DFT results

According to PBE, Si2O3F2 [I2_13] has a theoretical density of 1.47 g cm⁻³, an E_compound − E_competing phases of -3 meV/atom and a cohesive energy per atom of 5.89 eV per atom.
At the r2SCAN level, Tl2Cu2ZrTe4 [C222] (no spin) shows a theoretical density of 6.97 g cm⁻³ and a cohesive energy per atom of 3.48 eV per atom.
According to r2SCAN, LaCuGaGe2 [I4mm] has a theoretical density of 7.12 g cm⁻³, a cohesive energy per atom of 4.22 eV per atom and an electronic DOS g(EF) of 0.277 per eV per atom.
At the r²SCAN+rVV10 level, Hg3SO4 [C2] shows a theoretical density of 8.31 g cm⁻³, an E_compound − E_competing phases of 48 meV/atom and a cohesive energy per atom of 2.98 eV per atom.
According to PBE, Ge3O3(BO3)2 [P-6m2] has a theoretical density of 1.67 g cm⁻³, an E_compound − E_competing phases of 105 meV/atom and a cohesive energy per atom of 5.46 eV per atom.
According to r2SCAN, NaYSnS4 [P4122] has a theoretical density of 3.39 g cm⁻³, an E_compound − E_competing phases of 60 meV/atom and a cohesive energy per atom of 4.27 eV per atom.
At the r2SCAN level, MgThTe3 [Cmcm] shows a theoretical density of 6.89 g cm⁻³ and a cohesive energy per atom of 4.18 eV per atom.
According to r²SCAN+rVV10, Tl2Be3S4 [Ibam] has a theoretical density of 5.47 g cm⁻³, an E_compound − E_competing phases of 65 meV/atom and a cohesive energy per atom of 4.09 eV per atom.
According to r²SCAN+rVV10, HfGeN2 [R3m] has a theoretical density of 8.24 g cm⁻³, an E_compound − E_competing phases of 440 meV/atom and a cohesive energy per atom of 5.85 eV per atom.
According to PBEsol, OsB [P-6m2] has a theoretical density of 16.35 g cm⁻³ and an electronic DOS g(EF) of 0.27 per eV per atom.
According to PBEsol, AgAu2Zn [Fm-3m] has a theoretical density of 14.57 g cm⁻³ and an electronic DOS g(EF) of 0.27 per eV per atom.
According to r²SCAN+rVV10, half-Heusler TaRuSb has a theoretical density of 11.60 g cm⁻³ and a cohesive energy per atom of 6.40 eV per atom.
At the r2SCAN level, HfCo2 [P6_3/mmc] shows a theoretical density of 12.03 g cm⁻³, a cohesive energy per atom of 5.52 eV per atom and an electronic DOS g(EF) of 0.87 per eV per atom.
According to r²SCAN+rVV10, Ba2Ge5Si3O18 [P-6] has a theoretical density of 4.47 g cm⁻³, an E_compound − E_competing phases of 16 meV/atom and a cohesive energy per atom of 5.75 eV per atom.
According to r²SCAN+U, Ra2TiTcO6 [Amm2] has a theoretical density of 8.47 g cm⁻³ and an E_compound − E_competing phases of 18 meV/atom.
At the r2SCAN level, LiSiB [F-43m] shows a theoretical density of 2.45 g cm⁻³, an E_compound − E_competing phases of 38 meV/atom and a cohesive energy per atom of 4.32 eV per atom.
At the r²SCAN+rVV10 level, Na2HgSe2 [P3m1] shows a theoretical density of 5.45 g cm⁻³ and a cohesive energy per atom of 2.55 eV per atom.
At the r²SCAN+D4 level, HgIBr [Cmc2_1] shows a theoretical density of 6.07 g cm⁻³ and an E_compound − E_competing phases of 5 meV/atom.
According to r²SCAN+rVV10, As2O3Te2Cl8 [P-3] has a theoretical density of 2.96 g cm⁻³, an E_compound − E_competing phases of 38 meV/atom and a cohesive energy per atom of 2.95 eV per atom.
At the PBEsol level, MoTiN2 [R3m] shows a theoretical density of 6.075 g cm⁻³, a mean NN distance of 1.944 angstrom, a lattice constant a of 3.082 angstrom, a c lattice constant of 17.13 angstrom and a mean bond length between the Mo site and its 4 nearest neighbours of 2.044 angstrom.
According to PBEsol, MgCaO2 [R-3m] has a theoretical density of 3.500 g cm⁻³, a mean NN distance of 2.219 angstrom, a lattice constant a of 3.184 angstrom, a c lattice constant of 15.62 angstrom and a mean bond length between the Ca site and its 6 nearest neighbours of 2.327 angstrom.
According to r²SCAN+U, MnCr2O5 [Cc] has a theoretical density of 5.06 g cm⁻³ and an E_compound − E_competing phases of 28 meV/atom.
According to r²SCAN+rVV10, LiAuI4 [P-1] has a theoretical density of 5.75 g cm⁻³, an E_compound − E_competing phases of 10 meV/atom and a cohesive energy per atom of 2.37 eV per atom.
According to r²SCAN+rVV10, Pd2SeCl2 [Imm2] has a theoretical density of 5.64 g cm⁻³, an E_compound − E_competing phases of 110 meV/atom, a cohesive energy per atom of 3.31 eV per atom and an electronic DOS g(EF) of 0.47 per eV per atom.